First-principles data

## hexagonal niobium diboride, (0001) facet
the study of adsorption in HSE06 (starting from r2SCAN's structures) results
E$_{ad}$ of H using HSE06: -1.22 eV

## lithium iridium boride LiIrB [No. 70], (111) facet
the study of adsorption in HSE06 (starting from r2SCAN's structures) results
remark: on one of two sides that nearly tie
E$_{ad}$ of H using HSE06: -1.38 eV
HSE06 adsorption energy difference ΔE_H* − ΔE_S*: 1.11 eV

## intermetallic Dy$_3$Ni$_3$Cu [No. 63], (021) facet
the study of adsorption in HSE06 (starting from r2SCAN's structures) results
E$_{ad}$ of H using HSE06: -0.82 eV
ΔE$_{ads}$(CH$_3$) at the HSE06 level: 0.09 eV
HSE06-calculated ΔE_H* − ΔE_CH$_3$*: -0.91 eV